DFT results

When tetragonal GaY8Ge5 (I-4) is calculated with r2SCAN, the partial DOS of Y 4d states at EF per eV and Y atom is 0.49, the partial DOS of Ga 4s states at EF per eV and Ga atom is 0.012, the partial DOS of Ga 4p states at EF per eV and Ga atom is 1.62, the partial DOS of Ge 4s states at EF per eV and Ge atom is 0.012 and the partial DOS of Ge 4p states at EF per eV and Ge atom is 0.29. We ran r²SCAN+rVV10 on In3Sn2GeTe6 (C2/m) and found that its partial DOS of In 5s states at EF per eV and In atom is 0.40, its partial DOS of In 5p states at EF per eV and In atom is 0.11, its partial DOS of Sn 5s states at EF per eV and Sn atom is 0.094, its partial DOS of Sn 5p states at EF per eV and Sn atom is 0.27, its partial DOS of Ge 4s states at EF per eV and Ge atom is 0.046 and its partial DOS of Ge 4p states at EF per eV and Ge atom is 0.28. We ran r2SCAN on tetragonal Ir6FeMo (P4/mmm) and found that its partial DOS of Mo 4d states at EF per eV and Mo atom is 0.48, its partial DOS of Fe 3d states at EF per eV and Fe atom is 0.42 and its partial DOS of Ir 5d states at EF per eV and Ir atom is 0.55. When V2MoMn3 (P4/mmm) is calculated with r2SCAN, the partial DOS of V 3d states at EF per eV and V atom is 0.63, the partial DOS of Mo 4d states at EF per eV and Mo atom is 1.28 and the partial DOS of Mn 3d states at EF per eV and Mn atom is 0.50. We ran r2SCAN on orthorhombic Al6IrRh5 (Cmmm) and found that its partial DOS of Rh 4d states at EF per eV and Rh atom is 0.38, its partial DOS of Ir 5d states at EF per eV and Ir atom is 0.26 and its partial DOS of Al 3p states at EF per eV and Al atom is 0.14. When AuSn (I4/mmm) is calculated with r2SCAN, the partial DOS of Au 5d states at EF per eV and Au atom is 0.091, the partial DOS of Sn 5s states at EF per eV and Sn atom is 0.076 and the partial DOS of Sn 5p states at EF per eV and Sn atom is 0.57. We ran r2SCAN on hexagonal PtScGe (P-62m) and found that its partial DOS of Sc 3d states at EF per eV and Sc atom is 0.35, its partial DOS of Pt 5d states at EF per eV and Pt atom is 0.14, its partial DOS of Ge 4s states at EF per eV and Ge atom is 0.025 and its partial DOS of Ge 4p states at EF per eV and Ge atom is 0.15. We ran r2SCAN on tetragonal Ga4Pd3RhSr2 (P-4m2) and found that its partial DOS of Sr 4d states at EF per eV and Sr atom is 0.38, its partial DOS of Rh 4d states at EF per eV and Rh atom is 0.29, its partial DOS of Pd 4d states at EF per eV and Pd atom is 0.18, its partial DOS of Ga 4s states at EF per eV and Ga atom is 0.057 and its partial DOS of Ga 4p states at EF per eV and Ga atom is 0.48. We ran r2SCAN on Ca5Rh2Bi (I4/mcm) and found that its partial DOS of Ca 3d states at EF per eV and Ca atom is 0.29, its partial DOS of Rh 4d states at EF per eV and Rh atom is 0.24, its partial DOS of Bi 6s states at EF per eV and Bi atom is 0.035 and its partial DOS of Bi 6p states at EF per eV and Bi atom is 0.25. When tetragonal AlNi12Sb3 (P4/mmm) is calculated with r2SCAN, the partial DOS of Ni 3d states at EF per eV and Ni atom is 0.57, the partial DOS of Al 3p states at EF per eV and Al atom is 0.11, the partial DOS of Sb 5s states at EF per eV and Sb atom is 0.014 and the partial DOS of Sb 5p states at EF per eV and Sb atom is 0.40. When orthorhombic ZnNbTa (Cmme) is calculated with r2SCAN, the partial DOS of Ta 5d states at EF per eV and Ta atom is 0.81, the partial DOS of Nb 4d states at EF per eV and Nb atom is 0.97 and the partial DOS of Zn 3d states at EF per eV and Zn atom is 0.012. We ran r2SCAN on monoclinic Zn22Fe3 (C2/m) and found that its partial DOS of Fe 3d states at EF per eV and Fe atom is 0.89 and its partial DOS of Zn 3d states at EF per eV and Zn atom is 0.006. We ran r2SCAN on L12 Pb3La and found that its partial DOS of La 5d states at EF per eV and La atom is 0.60, its partial DOS of La 4f states at EF per eV and La atom is 0.26, its partial DOS of Pb 6s states at EF per eV and Pb atom is 0.083 and its partial DOS of Pb 6p states at EF per eV and Pb atom is 0.57. When monoclinic SnCrS3 (P21/m) is calculated with r²SCAN+rVV10, the partial DOS of Cr 3d states at EF per eV and Cr atom is 0.058, the partial DOS of Sn 5s states at EF per eV and Sn atom is 0.082, the partial DOS of Sn 5p states at EF per eV and Sn atom is 0.028 and the partial DOS of S 3p states at EF per eV and S atom is 0.058. We ran r2SCAN on tetragonal Ir2V2La (I4/mmm) and found that its partial DOS of La 5d states at EF per eV and La atom is 0.59, its partial DOS of La 4f states at EF per eV and La atom is 0.060, its partial DOS of V 3d states at EF per eV and V atom is 0.76 and its partial DOS of Ir 5d states at EF per eV and Ir atom is 0.18. When Mg4Pd5Sn6 (R3m) is calculated with r2SCAN, the partial DOS of Pd 4d states at EF per eV and Pd atom is 0.18, the partial DOS of Sn 5s states at EF per eV and Sn atom is 0.061 and the partial DOS of Sn 5p states at EF per eV and Sn atom is 0.60.